First-principles data

compound & symmetry & system & functional & result \\
\hline
TiNi2Be & R-3m, no. 166 & - & DFT (r2SCAN) & D_calc 6.45 g cm⁻³; cohesive energy (E_coh) 4.85 eV/atom; N(EF) 0.57 per eV per atom \\
CsFeSe2 & Ima2 & - & a study of an altermagnet's splitting in HSE06 (with r2SCAN's k-mesh correction) & mean altermagnetic spin-splitting energy calculated with the HSE06 hybrid functional 0.071 eV \\
TiMoN2 & Imm2, no. 44 & - & DFT (PBEsol) & formation energy per atom -1.27 eV/atom \\
Na2MgIn2S5 & R3m, no. 160 & - & hybrid DFT (HSE06) & theoretical band-gap energy 1.18 eV \\
Cs4CdSe3 & P-6, no. 174 & - & DFT (r2SCAN) & atomic volume 41.8 Å3/atom \\
beta-ZrNCl & - & nanosheet, thickness 1 layer & PET-OMAD-S+D3(BJ) (machine-learned potential) & cleavage energy Ecl 0.45 J m⁻² \\
TiAgCuW & P4mm, no. 99 & - & DFT (r2SCAN) & DOS within ~0.2 eV of EF 0.544 states/eV per atom; average band velocity magnitude at EF 4.222 10⁵ m/s; spin polarization near EF 4.09 % \\
Na2ZnSiO4 & Pc, no. 7 & (001) biaxial strain, ε = +1.2% & DFT (r2SCAN) & electron effective mass m* 0.43 m_0 \\